HgTeO₃ (P1̄), free carriers (electrons) by r2SCAN + SOC -> Seebeck coefficient at 300 K (doping 1e+18 per cm³) -563 μV/K, Seebeck coefficient at 300 K (doping 1e+19 per cm³) -367 μV/K, Seebeck coefficient at 300 K (doping 1e+20 per cm³) -185 μV/K, Seebeck coefficient at 300 K (doping 1e+21 per cm³) -56 μV/K
RbC₄N₅ (P2₁/c), free carriers (electrons) by r2SCAN + SOC (remark: The electrons are so heavy that they may hop rather than move in bands, which the calculation assumes) -> Seebeck coefficient at 300 K (doping 1e+18 per cm³) -705 μV/K, Seebeck coefficient at 300 K (doping 1e+19 per cm³) -507 μV/K, Seebeck coefficient at 300 K (doping 1e+20 per cm³) -307 μV/K, Seebeck coefficient at 300 K (doping 1e+21 per cm³) -99 μV/K
Sr3Sc2O6 (I4/mmm), electrons by HSE06 + SOC -> Seebeck coefficient at 300 K (doping 1e+18 per cm³) -560 μV/K, Seebeck coefficient at 300 K (doping 1e+19 per cm³) -362 μV/K, Seebeck coefficient at 300 K (doping 1e+20 per cm³) -165 μV/K, Seebeck coefficient at 300 K (doping 1e+21 per cm³) -25 μV/K
BaSr2ZrO5 (Immm), holes by r2SCAN + SOC -> Seebeck coefficient at 300 K (doping 1e+18 per cm³) 760 μV/K, Seebeck coefficient at 300 K (doping 1e+19 per cm³) 562 μV/K, Seebeck coefficient at 300 K (doping 1e+20 per cm³) 364 μV/K, Seebeck coefficient at 300 K (doping 1e+21 per cm³) 172 μV/K
BiPtSbO6 (P-31c), electrons by HSE06 + SOC -> Seebeck coefficient at 300 K (doping 1e+18 per cm³) -610 μV/K, Seebeck coefficient at 300 K (doping 1e+19 per cm³) -412 μV/K, Seebeck coefficient at 300 K (doping 1e+20 per cm³) -224 μV/K, Seebeck coefficient at 300 K (doping 1e+21 per cm³) -79 μV/K
NbNdO₄ (C2/c), positive charge carriers (holes) by HSE06 -> Seebeck coefficient at 300 K (doping 1e+18 per cm³) 642 μV/K, Seebeck coefficient at 300 K (doping 1e+19 per cm³) 444 μV/K, Seebeck coefficient at 300 K (doping 1e+20 per cm³) 257 μV/K, Seebeck coefficient at 300 K (doping 1e+21 per cm³) 108 μV/K
TbSF (P4/nmm), free carriers (electrons) by r2SCAN + SOC -> Seebeck coefficient at 300 K (doping 1e+18 per cm³) -386 μV/K, Seebeck coefficient at 300 K (doping 1e+19 per cm³) -197 μV/K, Seebeck coefficient at 300 K (doping 1e+20 per cm³) -60 μV/K
LaTeCl (P4/nmm), free carriers (electrons) by HSE06 + SOC -> Seebeck coefficient at 300 K (doping 1e+18 per cm³) -377 μV/K, Seebeck coefficient at 300 K (doping 1e+19 per cm³) -189 μV/K, Seebeck coefficient at 300 K (doping 1e+20 per cm³) -56 μV/K
Sr₃Te₄O₁₁ (P1̄), free carriers (electrons) by r2SCAN + SOC -> Seebeck coefficient at 300 K (doping 1e+18 per cm³) -615 μV/K, Seebeck coefficient at 300 K (doping 1e+19 per cm³) -417 μV/K, Seebeck coefficient at 300 K (doping 1e+20 per cm³) -222 μV/K, Seebeck coefficient at 300 K (doping 1e+21 per cm³) -45 μV/K
GaCuBaF₆ (C2), free carriers (electrons) by r2SCAN + SOC -> Seebeck coefficient at 300 K (doping 1e+18 per cm³) -441 μV/K, Seebeck coefficient at 300 K (doping 1e+19 per cm³) -247 μV/K, Seebeck coefficient at 300 K (doping 1e+20 per cm³) -88 μV/K
AuCu₂AsSe₄ (I4̄2m), free carriers (electrons) by r2SCAN + SOC (remark: The undoped crystal's own electrons and holes change the coefficient by 10 μV/K or more up to 10²⁰ per cm³ at 300 K, up to 10²¹ at 600 K and up to 10²¹ at 900 K, and the second set's often at heavier doping and lower temperature too. Those values, of which some even have their sign reversed, hang on the overlap, and on giving electrons and holes the same relaxation time. r2SCAN can close a real gap) -> Seebeck coefficient at 300 K (doping 1e+18 per cm³) 24 μV/K, Seebeck coefficient at 300 K (doping 1e+19 per cm³) 24 μV/K, Seebeck coefficient at 300 K (doping 1e+20 per cm³) 20 μV/K, Seebeck coefficient at 300 K (doping 1e+21 per cm³) -25 μV/K
SrScO₅As (C2/c), positive charge carriers (holes) by r2SCAN + SOC -> Seebeck coefficient at 300 K (doping 1e+18 per cm³) 718 μV/K, Seebeck coefficient at 300 K (doping 1e+19 per cm³) 520 μV/K, Seebeck coefficient at 300 K (doping 1e+20 per cm³) 321 μV/K, Seebeck coefficient at 300 K (doping 1e+21 per cm³) 113 μV/K
K₂SnO₆H₆ (R3̄), free carriers (electrons) by HSE06 + SOC -> Seebeck coefficient at 300 K (doping 1e+18 per cm³) -385 μV/K, Seebeck coefficient at 300 K (doping 1e+19 per cm³) -196 μV/K, Seebeck coefficient at 300 K (doping 1e+20 per cm³) -60 μV/K
VMgCuO₄ (Cmcm), free carriers (electrons) by HSE06 + SOC (remark: The electrons are so heavy that they may hop rather than move in bands, which the calculation assumes) -> Seebeck coefficient at 300 K (doping 1e+18 per cm³) -732 μV/K, Seebeck coefficient at 300 K (doping 1e+19 per cm³) -533 μV/K, Seebeck coefficient at 300 K (doping 1e+20 per cm³) -337 μV/K, Seebeck coefficient at 300 K (doping 1e+21 per cm³) -156 μV/K
Pb3Ga3Ge2SbO14 (P321), electrons by r2SCAN + SOC -> Seebeck coefficient at 300 K (doping 1e+18 per cm³) -419 μV/K, Seebeck coefficient at 300 K (doping 1e+19 per cm³) -227 μV/K, Seebeck coefficient at 300 K (doping 1e+20 per cm³) -76 μV/K
V₂Sr₂O₇ (C2/m), free carriers (electrons) by HSE06 + SOC -> Seebeck coefficient at 300 K (doping 1e+18 per cm³) -701 μV/K, Seebeck coefficient at 300 K (doping 1e+19 per cm³) -503 μV/K, Seebeck coefficient at 300 K (doping 1e+20 per cm³) -307 μV/K, Seebeck coefficient at 300 K (doping 1e+21 per cm³) -134 μV/K
ZnCa₂F₆ (P2₁/c), free carriers (electrons) by r2SCAN + SOC -> Seebeck coefficient at 300 K (doping 1e+18 per cm³) -424 μV/K, Seebeck coefficient at 300 K (doping 1e+19 per cm³) -232 μV/K, Seebeck coefficient at 300 K (doping 1e+20 per cm³) -79 μV/K
BaGa2Te4 (Cccm), holes by HSE06 + SOC -> Seebeck coefficient at 300 K (doping 1e+18 per cm³) 462 μV/K, Seebeck coefficient at 300 K (doping 1e+19 per cm³) 276 μV/K, Seebeck coefficient at 300 K (doping 1e+20 per cm³) 132 μV/K, Seebeck coefficient at 300 K (doping 1e+21 per cm³) 42 μV/K
Ga₄SiO₈ (C2/m), positive charge carriers (holes) by r2SCAN + SOC (remark: The holes are so heavy that they may hop rather than move in bands, which the calculation assumes) -> Seebeck coefficient at 300 K (doping 1e+18 per cm³) 720 μV/K, Seebeck coefficient at 300 K (doping 1e+19 per cm³) 522 μV/K, Seebeck coefficient at 300 K (doping 1e+20 per cm³) 324 μV/K, Seebeck coefficient at 300 K (doping 1e+21 per cm³) 128 μV/K
wurtz-stannite CdAg₂GeS₄, free carriers (electrons) by HSE06 + SOC -> Seebeck coefficient at 300 K (doping 1e+18 per cm³) -282 μV/K, Seebeck coefficient at 300 K (doping 1e+19 per cm³) -113 μV/K, Seebeck coefficient at 300 K (doping 1e+20 per cm³) -30 μV/K
AlAs, free carriers (electrons) by r2SCAN + SOC -> Seebeck coefficient at 300 K (doping 1e+18 per cm³) -458 μV/K, Seebeck coefficient at 300 K (doping 1e+19 per cm³) -264 μV/K, Seebeck coefficient at 300 K (doping 1e+20 per cm³) -100 μV/K, Seebeck coefficient at 300 K (doping 1e+21 per cm³) -28 μV/K
BiCu2AlSe4 (I-42m), holes by HSE06 + SOC -> Seebeck coefficient at 300 K (doping 1e+18 per cm³) 549 μV/K, Seebeck coefficient at 300 K (doping 1e+19 per cm³) 353 μV/K, Seebeck coefficient at 300 K (doping 1e+20 per cm³) 170 μV/K, Seebeck coefficient at 300 K (doping 1e+21 per cm³) 46 μV/K
Ag2CdSiTe3Se (Cm), holes by r2SCAN + SOC (remark: The undoped crystal's own electrons and holes change the coefficient by 10 μV/K or more up to 10¹⁸ per cm³ at 600 K and up to 10¹⁹ at 900 K, and the second set's often at heavier doping and lower temperature too. Those values hang on the gap, and on giving electrons and holes the same relaxation time. r2SCAN usually makes a gap too narrow. HSE06 gives these bands a gap of 1.01 eV) -> Seebeck coefficient at 300 K (doping 1e+18 per cm³) 428 μV/K, Seebeck coefficient at 300 K (doping 1e+19 per cm³) 251 μV/K, Seebeck coefficient at 300 K (doping 1e+20 per cm³) 134 μV/K, Seebeck coefficient at 300 K (doping 1e+21 per cm³) 59 μV/K
fluorite-type PbF₂, positive charge carriers (holes) by r2SCAN + SOC -> Seebeck coefficient at 300 K (doping 1e+18 per cm³) 875 μV/K, Seebeck coefficient at 300 K (doping 1e+19 per cm³) 677 μV/K, Seebeck coefficient at 300 K (doping 1e+20 per cm³) 479 μV/K, Seebeck coefficient at 300 K (doping 1e+21 per cm³) 281 μV/K